DFT results

crystal, symmetry, system, theory, remark, result
VRuAs, F-43m, -, r2SCAN, -, mean Bader charge on vanadium atoms 1.18 e; mean Bader charge on ruthenium atoms -0.73 e; mean Bader charge on arsenic atoms -0.46 e
TiMo2Si6, C222, -, r2SCAN, -, CIELAB lightness L* 77; colour parameter a* 1; b* value 1; metric chroma C*ab 1
a-O60Al40, -, "Sn_Al, mean value for the sites sampled", r2SCAN, the same calculation in HSE06 failed its lab check; a learned potential made the glass, (0/+1) CTL above the VBM 2.52 eV; (-1/0) CTL above the VBM 2.19 eV; (-1/+1) CTL above the VBM 2.36 eV
La2NiPtP2, P-6m2, -, r2SCAN, -, 11 component of the elastic stiffness tensor in Voigt notation 202 GPa; 12 component of the elastic stiffness tensor in Voigt notation 101 GPa; 13 component of the elastic stiffness tensor in Voigt notation 79.4 GPa; 33 component of the elastic stiffness tensor in Voigt notation 156 GPa; 44 component of the elastic stiffness tensor in Voigt notation 48.0 GPa
RbZnP, P6_3/mmc, in the KZnP lattice, r²SCANh, -, calculated Eg 1.7 eV
cristobalite-type AlPO4, I-4, +0.75% uniaxial deformation along [100], PBEsol, -, frequency of the lowest Γ-point optical mode (negative values denote imaginary frequencies) 106.9 cm^-1
SrGa2As2, P2/m, "(001) facet, top layer SrGa, then As, from the bulk band edges", HSE06, -, conduction band minimum below the vacuum level 2.6 eV
Ir4InB4, P4_2/n, -, r2SCAN, -, Fermi-level DOS including spin-orbit effects 0.19 per eV per atom